formula & symmetry & case & method & remark & result & experiment \\
\hline
tetragonal SeSnY$_{2}$ & I4$_{1}$/amd & - & r2SCAN+rVV10 & - & free path beyond which half of the heat is carried at 300 K by the Boltzmann equation in r2SCAN 40.9 nm; share of the heat-carrying phonons' scattering that is by four-phonon collisions at 300 K by the Boltzmann equation in r2SCAN 13.8 % & - \\
Ba2MoTcO6 & Fm-3m & u: 4.2, double counting: following, bands: r2scan, kelvin: 600 & r2SCAN+DMFT at 600 K with U = 4.2 eV & - & magnetic ions' share of the states at the poorer edge of the gap by DMFT, taken as 0 if there is no gap or a wide band sets it 0.00 % & - \\
tetragonal CuLa$_{2}$O$_{10}$Ti$_{3}$ & I-4m2 & - & r2SCAN+U & - & field gradient Vzz (La) -3.38 ×10²¹ V/m²; field gradient's asymmetry (La) 0.21; quadrupole coupling size (La) 16.8 MHz; highest NQR line (La) 3.59 MHz; field gradient Vzz (Cu) -16.8 ×10²¹ V/m²; field gradient's asymmetry (Cu) 0.00 & - \\
trigonal CaF$_{9}$K$_{3}$Zn$_{2}$ & P-3m1 & - & DFT (r2SCAN) & - & mean Bader charge (K) 0.90 e; mean Bader charge (Ca) 1.65 e; mean Bader charge (Zn) 1.51 e; mean Bader charge (F) -0.82 e & - \\
W0.5Cr0.5 & Im-3m & random alloy & DFT (r2SCAN) & - & formation energy 0.17 eV per atom & - \\
rhombohedral Hf$_{2}$N$_{2}$Ti & R-3m & - & DFT (PBEsol) & - & density of states within about 0.2 eV of the Fermi level 0.530 states/eV per atom; shear modulus (Hill average) 118.4 GPa; Young's modulus (Hill average) 298.4 GPa; elastic constant C11 370.8 GPa; elastic constant C12 74.04 GPa; elastic constant C13 150.4 GPa & - \\
triclinic ordered CsSbS$_{0.5}$Te$_{1.5}$ & P1 & - & DFT (LDA) & doubtful: it includes the strain energy of another functional's geometry & formation energy -0.53 eV per atom & - \\
orthorhombic F$_{3}$Na$_{2}$O$_{4}$SSb & Cmce & - & DFT (r2SCAN) & - & electron effective mass 2.60 electron masses & - \\
rhombohedral In$_{2}$O$_{6}$Zn$_{3}$ & R3m & - & r2SCAN+rVV10 & - & calculated band gap 1.03 eV & In2O6Zn3 (lamellar, wurtzite-type ZnO slabs interspersed with InO3 lamella, R-3m): band gap = 2.6 eV \\
rhombohedral As$_{2}$BaCu$_{4}$ & R-3m & Sn-for-As substitution (Sn$_\text{As}$), 1 in every 8 substituted & SevenNet-l3i5 (machine-learned potential) & - & substitution energy 0.50 eV & - \\
zircon lutetium orthovanadate & - & - & DFT (r2SCAN) & - & electronic permittivity 4.14; ionic permittivity 7.47; refractive index 2.03; birefringence 0.179; reflectance below the gap 0.116; electronic polarisability 9.34 Å³ per formula unit & - \\
orthorhombic magnesium tantalate & Pbcn & F-for-O substitution (F$_\text{O}$), Wyckoff position 8d at (0.08, 0.12, 0.59), chemical potential limit that minimizes the defect formation energy & r2SCAN with HSE06 band edges & - & formation energy with Fermi level in mid gap -0.82 eV & - \\
tetragonal Br$_{2}$Cl$_{4}$Cs$_{2}$Ge & I4/mmm & - & r2SCAN+rVV10 & - & mean Bader charge (Cs) 0.87 e; mean Bader charge (Ge) 1.78 e; mean Bader charge (Br) -0.53 e; mean Bader charge (Cl) -0.62 e & - \\
rhombohedral Sb$_{2}$Se$_{2}$Te & R3m & [1-100] axis strained uniaxially by +2.4% & DFT (LDA) & - & lowest optical phonon at the zone centre (negative if imaginary) 52.52 cm⁻¹ & - \\
Mg2PtGa3 & P63/mmc & - & DFT (r2SCAN) & - & states at Fermi level with spin-orbit coupling 0.21 per eV per atom & - \\
cubic lead fluoride & Fm-3m & (111)-oriented surface, F termination above Pb, from the bulk band edges & hybrid DFT (HSE06) & - & surface electron affinity 1.82 eV & - \\